Simulation summary

LDA gives Mg3Ni2PdGa3 [No. 174] a density of states N(E) averaged over approximately EF ± 0.2 eV of 0.434 states/eV per atom.
PBEsol gives CdO [No. 216] a Tr(κL)/3 at 300 K of 15.45 W/mK and a mean phonon thermal conductivity κph at 300 K, excluding phonon-isotope scattering of 16.03 W/mK.